Simulation summary

According to r2SCAN+rVV10, an Al(001) coating on MgF2(100) (remark: this method failed a lab check: a work of adhesion's change between two substrates) has a work of separation of 0.20 J/m², a work of adhesion (at most twice the metal's surface energy) of 0.20 J/m² and a contact angle of 146 degrees. At the r2SCAN+rVV10 level, Pnma MoO3(100) on F-43m AlSb(110) shows a work of separation of 1.02 J/m², a shortest distance across of 1.72 Å and an interface dipole of 2.37 eV. According to r2SCAN+rVV10, ScAl3(100) on a CaCN2(01-12) substrate (remark: this method failed a lab check: work of separation) has a work of separation of 0.72 J/m². According to r2SCAN+rVV10, ThTe(100) on a CsPbF3(100) substrate, coincidence cell 2 (remark: this method failed a lab check: work of separation) has a work of separation of 2.83 J/m². At the r2SCAN+rVV10 level, TiTc(110) on a Gd3NbO7(100) substrate (remark: this method failed a lab check: work of separation) shows a work of separation of 1.65 J/m². According to r2SCAN+rVV10, Pt2Ge3(201) on a Cu(110) substrate, coincidence cell 4 has a work of separation of 2.75 J/m², a shortest distance across of 2.24 Å and a contact potential of 0.313 eV. According to r2SCAN+rVV10, Ti5Al2C3(0001) on a cubic La(100) substrate has a work of separation of 2.32 J/m², a shortest distance across of 2.66 Å and a contact potential of 1.95 eV. According to r2SCAN+rVV10, HfMo2(110) on a CuInS2(110) substrate (remark: this method failed a lab check: work of separation) has a work of separation of 3.11 J/m². According to r2SCAN+rVV10, PtCoO2(01-12) on a PtGe2(110) substrate has a work of separation of 1.52 J/m², a shortest distance across of 1.97 Å and a contact potential of 0.80 eV. According to r2SCAN+rVV10, Pa-3 RuS2(100) on P4/nmm BiOBr(001) has a work of separation of 0.79 J/m², a shortest distance across of 2.68 Å and an interface dipole of 0.20 eV. According to r2SCAN+rVV10, BaWO4(001) on a RuS2(100) substrate has a work of separation of 1.22 J/m², a shortest distance across of 2.25 Å and an interface dipole of -1.01 eV. According to r2SCAN+rVV10, F-43m AlP(100) on Pnma CuSbS2(001) has a work of separation of 1.91 J/m², a shortest distance across of 2.13 Å and an interface dipole of 1.32 eV. According to r2SCAN+rVV10, GeF2(100) on a NdRhO3(100) substrate has a work of separation of 1.55 J/m², a shortest distance across of 1.85 Å and an interface dipole of 0.567 eV. At the r2SCAN+rVV10 level, Pna21 CdP2(100) on Pmc21 AlInN2(010) [wurtzite (10-10)] shows a work of separation of 1.66 J/m², a shortest distance across of 2.20 Å and an interface dipole of -0.33 eV. According to r2SCAN+rVV10, CoPt(001) on a MnS(100) substrate (remark: this method failed a lab check: work of separation) has a work of separation of 2.14 J/m². At the r2SCAN+rVV10 level, Im-3m V(110) on P42/nmc HfO2(100) (remark: this method failed a lab check: work of separation) shows a work of separation of 2.22 J/m². At the r2SCAN+rVV10 level, Ti3InN(100) on a PdSi(011) substrate shows a work of separation of 3.06 J/m², a shortest distance across of 1.83 Å and a contact potential of -1.26 eV. According to r2SCAN+rVV10, PbSb2O6(10-12) on a NaAlF4(010) substrate has a work of separation of 0.700 J/m², a shortest distance across of 2.25 Å and an interface dipole of 1.28 eV. At the r2SCAN+rVV10 level, a Fe(110) coating on La-terminated La2SiO5(010) (remark: this method failed a lab check: a work of adhesion's change between two substrates) shows a work of separation of 1.28 J/m², a work of adhesion (at most twice the metal's surface energy) of 1.28 J/m² and a contact angle of 123 degrees. According to r2SCAN+rVV10, ZnSe(110) on a cubic La2O3(110) substrate has a work of separation of 1.21 J/m², a shortest distance across of 1.93 Å and an interface dipole of 2.82 eV. At the r2SCAN+rVV10 level, SrMg2As2(0001) on a TlSe(110) substrate shows a work of separation of 0.41 J/m², a shortest distance across of 2.74 Å and an interface dipole of -0.02 eV. At the r2SCAN+rVV10 level, Ag2SiS3(001) on a BaSnO3(100) substrate shows a work of separation of 0.784 J/m², a shortest distance across of 2.40 Å and an interface dipole of 0.540 eV. At the r2SCAN+rVV10 level, R-3m B6As(10-11) on C2/m Zn2V2O7(110) shows a work of separation of 2.46 J/m², a shortest distance across of 1.43 Å and an interface dipole of 0.55 eV. According to r2SCAN+rVV10, Tc(0001) on a La2SiO5(10-1) substrate, coincidence cell 3 (remark: this method failed a lab check: work of separation) has a work of separation of 1.30 J/m².